Calculated properties

According to r2SCAN+U, Mg2FeGaAl2O8 (No. 17) (remark: without scattering by spins) has a lattice thermal conductivity along a at 300 K by the Boltzmann equation in r2SCAN+U of 18.07 W/(m K), a lattice thermal conductivity along b at 300 K by the Boltzmann equation in r2SCAN+U of 20.25 W/(m K), a lattice thermal conductivity along c at 300 K by the Boltzmann equation in r2SCAN+U of 21.41 W/(m K), a lattice thermal conductivity in its best direction at 300 K by the Boltzmann equation in r2SCAN+U of 21.41 W/(m K) and a mean lattice thermal conductivity with one isotope of each element at 300 K by the Boltzmann equation in r2SCAN+U of 20.14 W/(m K). At the r2SCAN+U level, NaGdCu6O8 (No. 200) (remark: without scattering by spins) shows a lattice thermal conductivity along a at 300 K by the Boltzmann equation in r2SCAN+U of 12.44 W/(m K), a lattice thermal conductivity along b at 300 K by the Boltzmann equation in r2SCAN+U of 12.44 W/(m K), a lattice thermal conductivity along c at 300 K by the Boltzmann equation in r2SCAN+U of 12.44 W/(m K), a lattice thermal conductivity in its best direction at 300 K by the Boltzmann equation in r2SCAN+U of 12.44 W/(m K) and a mean lattice thermal conductivity with one isotope of each element at 300 K by the Boltzmann equation in r2SCAN+U of 12.64 W/(m K).